DFT results

1. Rb4Np3PuS8 [R-3m]: r2SCAN+rVV10 shifted to the HSE06 gap refractive index at long wavelengths 2.31, electronic permittivity 5.32, refractive index at 589 nm 2.88, birefringence at long wavelengths 0.324, birefringence at 589 nm 0.983, onset of direct absorption at 1 per μm 1.82 eV
2. MnFeZnN [#160]: r2SCAN interband ε2 (3 eV) 13, interband ε2 (5 eV) 7.6